First-principles data

| Crystal | Space group | Theory | Principal EFG component Vzz at Cu [10²¹ V/m²] | Copper quadrupole asymmetry parameter | Nuclear quadrupole resonance (NQR) frequency of copper-63 [MHz] | ⁶³Cu nuclear quadrupole coupling constant (NQCC) [MHz] |
|---|---|---|---|---|---|---|
| cuprous oxide | Pn-3m | r²SCAN+rVV10 | -8.16 | 0.00 | 21.70 | 43.40 |
| CaCuP | P63/mmc | r²SCAN+rVV10 | 11.74 | 0.00 | 31.23 | 62.46 |